First-principles data

With r2SCANh, we obtain for Li2TcCl6 (space group P-31m) a volume of the conventional unit cell of 184.2 Å³ and a number of atoms in the cell of 9.

Calculations on SiGe (space group P3m1) with DFT-HSE06 yield a volume of the conventional unit cell of 170.9 Å³ and a number of formula units Z of 4.

Calculations on CuAu2Ag6Sn3 (space group C2/m) with PET-OMAD-S (machine-learned potential) yield a volume of the conventional unit cell (24 atoms) of 427.8 Å³ and a volume per atom of 17.83 Å³.

With DFT-PBE, we obtain for orthorhombic TiNiSi (space group Pnma) a volume of the conventional unit cell (Z = 4) of 158.6 Å³.

With r2SCAN+U, we obtain for Y2MgNiO6 (space group R-3) a volume of the conventional unit cell (hexagonal axes, 30 atoms) of 317.4 Å³.

With PET-MAD-S 1.6 (machine-learned potential), we obtain for SrThCl6 (space group R-3) a volume of the conventional unit cell (hexagonal axes, 24 atoms) of 789.2 Å³.

With DFT-HSE06, we obtain for InAsS3Se (space group P1) a volume of the conventional unit cell (6 atoms) of 167.6 Å³.

Calculations on Li2NaAs (space group Fm-3m) with DFT (LDA) yield a volume of the conventional unit cell of 246.5 Å³ and a number of formula units Z of 4.

With DFT-PBEsol, we obtain for AgZnBiO4 (space group I-4) a volume of the conventional unit cell of 224.5 Å³ and a number of formula units Z of 2.

Calculations on La2ZnSi3O10 (space group P-1) with DFT-r2SCAN yield a volume of the conventional unit cell (16 atoms) of 186.7 Å³.

Calculations on HfTiRu (space group Cmcm) with DFT-PBEsol yield a volume of the conventional unit cell (12 atoms) of 196.5 Å³.

With DFT-r2SCAN, we obtain for ScNi3Ga2 (space group P63/mmc) a volume of the conventional unit cell (Z = 2) of 160.8 Å³.